First-principles data

Formula & Space group & Case & Theory & Remark & Electron effective mass m* [m_0] \\
\hline
tetragonal NaCuC2 & P4/mmm & - & DFT-PBEsol & - & 0.33 \\
monoclinic Ag6Si2O7 (silver disilicate) & C2/m & - & DFT (r2SCAN) & - & 0.54 \\
monoclinic Cs2SrThO4 & P2/m & - & DFT (r2SCAN) & - & 0.56 \\
tetrafluoromethane phase II & - & pressure: 8 GPa & GLLB-SC & - & 0.72 \\
orthorhombic Ba2CaTe3 & Fddd & - & r2SCAN+rVV10 & - & 0.39 \\
orthorhombic Na2MgZnB2N4 & C222 & - & DFT (r2SCAN) & - & 0.44 \\
orthorhombic FrF3 & P212121 & - & DFT (r2SCAN) & - & 22.00 \\
rhombohedral LiBaB9O15 & R3c & - & DFT (r2SCAN) & - & 0.64 \\
triclinic CuAlBrCl3 & P1 & - & r2SCAN+rVV10 & - & 0.41 \\
Tb(HCO2)3 & R3m & - & DFT (r2SCAN) & - & 1.30 \\
triclinic Ag3Mn(IO3)6 & P-1 & - & DFT (r2SCAN) & - & 3.50 \\
triclinic CdAlInSeTe3 & P1 & - & r2SCAN+D3(BJ)-ATM & - & 0.18 \\
cubic VCoSi & F-43m & - & DFT (r2SCAN) & - & 0.38 \\
Hf3ZrO8 & I-42m & -2% biaxial strain in the (001) plane & LAK & doubtful & 1.15 \\
ZnGeF6 & Fm-3m & - & HSE06 with spin-orbit coupling where it matters, over all directions & - & 0.45 \\
monoclinic Pb2CuO2IBr & Cm & - & r2SCAN+rVV10 & - & 0.98 \\